| formula | space group | case | theory | remark | energy relative to the ordered Imm2 structure [meV atom⁻¹] |
|---|---|---|---|---|---|
| Cd$_2$MgO$_5$Zn$_2$ | P1 | P1 ordering | r2SCAN0 | doubtful: it includes the strain energy of another functional's geometry | 4.107 |